Computed values

Q: What does r²SCAN+rVV10 give for monoclinic Hf3Te2V [C2/m]?
A: The net magnetic moment per formula unit is 0.00 μB.